According to r²SCAN, Ti5Ru6Ga [Immm] has a convex hull distance ΔE_hull of 0.0 meV per atom, an atomization energy per atom of 6.14 eV/atom, an electronic DOS g(E_F) of 0.24 per eV per atom, a bare Sommerfeld coefficient of 6.8 mJ/(mol K²) and a volumetric mass density of 8.90 g/cm3.